{"formula": "SmAgUO5", "sg": "R-3m, #166", "xc": "r²SCAN", "volume of the unit cell (hexagonal axes) [Å³]": 621.1, "number of atoms in the cell": 48}
{"formula": "In4PAs3", "sg": "P3m1", "xc": "GFN1-xTB (tight binding)", "volume of the unit cell [Å³]": 221.3, "number of formula units Z": 1, "volume per atom [Å³]": 27.66}
{"formula": "Cd4Co", "sg": "I4/m, #87", "xc": "vdW-DF3-opt2", "volume of the unit cell (Z = 2) [Å³]": 188.8, "volume per atom [Å³]": 18.88}
{"formula": "CrFeAl2Ge2", "sg": "P-4m2", "xc": "PET-OMat-S (machine-learned potential)", "volume of the unit cell [Å³]": 89.96, "number of atoms in the cell": 6}
{"formula": "Ti8O13", "sg": "R-3, #148", "xc": "r²SCAN", "volume of the unit cell (hexagonal axes) [Å³]": 721.3, "number of formula units Z": 3}
{"formula": "Ti2ZrMoS8", "sg": "P2/m", "xc": "r2SCAN+rVV10", "remark": "doubtful", "volume of the unit cell (Z = 1) [Å³]": 241.2}
{"formula": "LuYAl2O6", "sg": "P4/mmm, #123", "xc": "SevenNet-0 (machine-learned potential)", "volume of the unit cell (Z = 1) [Å³]": 100.8}
{"formula": "Bi6Po2Te4Se3", "sg": "P-3m1, #164", "xc": "r2SCAN+D4", "volume of the unit cell [Å³]": 504.6, "number of atoms in the cell": 15, "volume per atom [Å³]": 33.64}